Crystal, Symmetry, System, Theory, Isomer shift against Ir metal (Ir) [mm/s]
IrCu2Ga8, C2/m, Mössbauer hyperfine parameters of 193Ir, r2SCAN, 0.25
CaIrGe2, Immm, Mössbauer hyperfine parameters of 193Ir, r2SCAN, 0.28
Sr2Rh3IrSn4, P-4m2, Mössbauer hyperfine parameters of 193Ir, r2SCAN, -0.56
SnRuIrO6, P42nm, Mössbauer hyperfine parameters of 193Ir, r2SCAN, -0.91
ScTi3Ir4, P4/mmm, Mössbauer hyperfine parameters of 193Ir, r2SCAN, 1.28
La2Y3Ir2, C2/m, Mössbauer hyperfine parameters of 193Ir, r2SCAN, 2.74
La2IrPt3Sn4, P-4m2, Mössbauer hyperfine parameters of 193Ir, r2SCAN, -0.56
Ba3Ir4In4, I-43m, 193Ir Mössbauer spectrum, r2SCAN, -0.21